Calculated properties

Calculations on BaSb₂O₆ (space group P-31m) with PET-OMat-S (machine-learned potential) yield a unit cell volume (9 atoms) of 147.7 Å³ and a volume per atom of 16.41 Å³.